DFT results

Y2Mg3Cu9 intermetallic in No. 21 was studied in r2SCAN meta-GGA, where its imaginary part of the interband dielectric function at 3 eV equals 11 and its imaginary part of the interband dielectric function at 5 eV equals 5.1.
Within r2SCAN meta-GGA, SrPd3Cu2 intermetallic in No. 191 is found to have an imaginary part of the interband dielectric function at 3 eV of 10 and an imaginary part of the interband dielectric function at 5 eV of 4.7.
Within r2SCAN meta-GGA, Nb12PtAl3 in Pmmm is found to have an imaginary part of the interband dielectric function at 0.5 eV of 133, an imaginary part of the interband dielectric function at 0.75 eV of 74, an imaginary part of the interband dielectric function at 1 eV of 50, an imaginary part of the interband dielectric function at 1.25 eV of 42, an imaginary part of the interband dielectric function at 1.5 eV of 37 and an imaginary part of the interband dielectric function at 2 eV of 30.
Zr10Ir3Pt3 intermetallic in No. 189 was studied in r2SCAN meta-GGA, where its imaginary part of the interband dielectric function at 3 eV equals 15 and its imaginary part of the interband dielectric function at 5 eV equals 11.
Within r2SCAN meta-GGA, Au2PdGa intermetallic in No. 123 is found to have an imaginary part of the interband dielectric function at 0.5 eV of 25, an imaginary part of the interband dielectric function at 0.75 eV of 15, an imaginary part of the interband dielectric function at 1 eV of 12, an imaginary part of the interband dielectric function at 1.25 eV of 20, an imaginary part of the interband dielectric function at 1.5 eV of 25 and an imaginary part of the interband dielectric function at 2 eV of 19.
Within r2SCAN meta-GGA, zirconium nickel germanide (ZrNi15Ge4) in No. 123 is found to have an imaginary part of the interband dielectric function at 3 eV of 13 and an imaginary part of the interband dielectric function at 5 eV of 8.6.
Within r²SCAN+rVV10, Ba2SrSiO in P4/mmm is found to have an imaginary part of the interband dielectric function at 0.5 eV of 12, an imaginary part of the interband dielectric function at 0.75 eV of 11, an imaginary part of the interband dielectric function at 1 eV of 10, an imaginary part of the interband dielectric function at 1.25 eV of 11, an imaginary part of the interband dielectric function at 1.5 eV of 10 and an imaginary part of the interband dielectric function at 2 eV of 10.
Within r2SCAN meta-GGA, Zr5IrZn4 intermetallic in No. 123 is found to have an imaginary part of the interband dielectric function at 0.5 eV of 53, an imaginary part of the interband dielectric function at 0.75 eV of 38, an imaginary part of the interband dielectric function at 1 eV of 34, an imaginary part of the interband dielectric function at 1.25 eV of 26, an imaginary part of the interband dielectric function at 1.5 eV of 27 and an imaginary part of the interband dielectric function at 2 eV of 26.
La3Ge2Si2 in No. 12 was studied in r2SCAN meta-GGA, where its imaginary part of the interband dielectric function at 0.5 eV equals 33, its imaginary part of the interband dielectric function at 0.75 eV equals 28, its imaginary part of the interband dielectric function at 1 eV equals 26, its imaginary part of the interband dielectric function at 1.25 eV equals 26, its imaginary part of the interband dielectric function at 1.5 eV equals 22 and its imaginary part of the interband dielectric function at 2 eV equals 19.
Ti2W2Mn in I4/mmm was studied in r2SCAN meta-GGA, where its imaginary part of the interband dielectric function at 3 eV equals 19 and its imaginary part of the interband dielectric function at 5 eV equals 16.
indium titanium selenide (InTi3Se6) in No. 164 was studied in r²SCAN+rVV10, where its imaginary part of the interband dielectric function at 0.5 eV equals 16, its imaginary part of the interband dielectric function at 0.75 eV equals 21, its imaginary part of the interband dielectric function at 1 eV equals 17, its imaginary part of the interband dielectric function at 1.25 eV equals 14, its imaginary part of the interband dielectric function at 1.5 eV equals 17 and its imaginary part of the interband dielectric function at 2 eV equals 11.
Within r2SCAN meta-GGA, hafnium zirconium iridium antimonide (Hf3Zr3IrSb2) in No. 189 is found to have an imaginary part of the interband dielectric function at 3 eV of 11 and an imaginary part of the interband dielectric function at 5 eV of 11.
iridium platinum boride (IrPt2B2) in No. 12 was studied in r2SCAN meta-GGA, where its imaginary part of the interband dielectric function at 0.5 eV equals 38, its imaginary part of the interband dielectric function at 0.75 eV equals 31, its imaginary part of the interband dielectric function at 1 eV equals 34, its imaginary part of the interband dielectric function at 1.25 eV equals 29, its imaginary part of the interband dielectric function at 1.5 eV equals 25 and its imaginary part of the interband dielectric function at 2 eV equals 18.
scandium nickel ruthenium silicide (ScNiRuSi2) in No. 119 was studied in r2SCAN meta-GGA, where its imaginary part of the interband dielectric function at 0.5 eV equals 45, its imaginary part of the interband dielectric function at 0.75 eV equals 37, its imaginary part of the interband dielectric function at 1 eV equals 34, its imaginary part of the interband dielectric function at 1.25 eV equals 28, its imaginary part of the interband dielectric function at 1.5 eV equals 23 and its imaginary part of the interband dielectric function at 2 eV equals 17.
strontium iridium copper nitride (Sr2IrCuN) in No. 123 was studied in r2SCAN meta-GGA, where its imaginary part of the interband dielectric function at 3 eV equals 8.1 and its imaginary part of the interband dielectric function at 5 eV equals 2.8.
Within r2SCAN meta-GGA, α-Ta5Si3 in No. 140 is found to have an imaginary part of the interband dielectric function at 0.5 eV of 71, an imaginary part of the interband dielectric function at 0.75 eV of 49, an imaginary part of the interband dielectric function at 1 eV of 41, an imaginary part of the interband dielectric function at 1.25 eV of 30, an imaginary part of the interband dielectric function at 1.5 eV of 25 and an imaginary part of the interband dielectric function at 2 eV of 24.